Simulation summary

1. C6H9AsO6 (R3c, No. 161): r²SCAN+rVV10 net spin moment 0.0 μ_B/atom
2. Sr2AlSbO5 (Pna2_1, No. 33): r²SCAN net spin moment 0.0 μ_B/atom
3. Y2CS (P63/mmc): r²SCAN net spin moment 0.0 μ_B/atom
4. CrMn2Pd (Fm-3m), on the lattice of CrMn2Ni: r²SCAN (remark: doubtful) net spin moment 1.3 μ_B/atom
5. Sc6NiRh2 (Fmmm, No. 69): r²SCAN net spin moment 0.4 μ_B/atom
6. semi-Heusler MnCuSb: r²SCAN net spin moment 0.0 μ_B/atom
7. MnRhPt6 (P4/mmm, No. 123): r²SCAN net spin moment 0.0 μ_B/atom
8. MnGeI4 (C2/m): r²SCANh net spin moment 0.8 μ_B/atom
9. Eu2ZnCoO2S2 (P3m1, No. 156): r²SCAN net spin moment 1.4 μ_B/atom
10. Fe2Rh4Ir3 (C2/m, No. 12): r²SCAN net spin moment 0.0 μ_B/atom
11. Rb2KGdI6 (C2, No. 5): r²SCAN+rVV10 net spin moment 0.7 μ_B/atom
12. NaCaNbSiO6 (R3, No. 146): r²SCAN net spin moment 0.0 μ_B/atom
13. CsCeTe4 (P4/nbm, No. 125): r²SCAN+rVV10 net spin moment 0.2 μ_B/atom
14. Co2Ag2Cu (R3m, No. 160): GGA-PBEsol net spin moment 0.6 μ_B/atom
15. MnAl3 (P4_2/mnm, No. 136), +1.6% isotropic strain within the (001) plane: MN15-L net spin moment 0.3 μ_B/atom
16. Sr2MoO4 (Immm, No. 71): r²SCAN+U (remark: the magnetic order is undecided) net spin moment 0.0 μ_B/atom